Crystal; Symmetry; Functional; Remark; Result
InAlWO6; P-31c; mBEEF; -; "volume of the conventional unit cell (18 atoms) 198.7 Å³; volume per atom 11.04 Å³"
Fe5ZrSi3; P6_3/m, No. 176; DFT (r2SCAN); -; volume of the unit cell (54 atoms) 703.6 Å³
GaCoGeO5; P-1, No. 2; r²SCAN+U; -; "volume of the unit cell (32 atoms) 325.1 Å³; volume per atom 10.16 Å³"
HfSSe; P3m1, No. 156; r²SCAN+D3(BJ); -; unit cell volume (12 atoms) 285.2 Å³
Lu4SrBa2O9; R32, No. 155; PET-OMat-S (machine-learned potential); -; unit cell volume (hexagonal axes, 48 atoms) 771.4 Å³
Ti4N; Cmmm, No. 65; DFT (r2SCAN); -; unit cell volume (Z = 2) 145.8 Å³
ordered BaHf0.5Zr0.5Au2Ga2; Imm2, No. 44; DFT (r2SCAN); -; "unit cell volume 550.4 Å³; number of atoms in the cell 24"
ordered TiS1.25Te0.75; P3m1, No. 156; r²SCAN+D3(BJ)-ATM; -; cell volume V (12 atoms) 270.5 Å³
ordered In0.2Ga0.2Al0.6Sb; Cm, No. 8; GAM; -; "unit cell volume (20 atoms) 647.1 Å³; volume per atom 32.36 Å³"
P2Br4 (diphosphorus tetrabromide); P-1, No. 2; r²SCAN+rVV10; -; "unit cell volume 183.3 Å³; number of atoms in the cell 6; volume per atom 30.55 Å³"
Al3Ir4Mg; P4/mmm, No. 123; DFT (PBEsol); -; "unit cell volume 108.6 Å³; number of atoms in the cell 8; volume per atom 13.57 Å³"
Al2Os; I4/mmm, No. 139; DFT (r2SCAN); -; "volume of the conventional unit cell 82.80 Å³; number of formula units Z 2"
GaTi3N; R-3m, No. 166; SevenNet-0 (machine-learned potential); -; "unit cell volume (hexagonal axes) 207.0 Å³; number of atoms in the cell 15"
K4BrCl3; Im-3m, No. 229; DFT (PBEsol); -; "unit cell volume 432.1 Å³; number of formula units Z 2; volume per atom 27.01 Å³"
Ga2In; I4/mmm, No. 139; DFT (PBEsol); doubtful: the k-mesh, or the interpolation on it, may be too coarse; cell volume (Z = 2) 123.2 Å³
V3Co3O8; R-3m, No. 166; DFT (r2SCAN); -; "cell volume V (hexagonal axes) 432.6 Å³; number of atoms in the cell 42"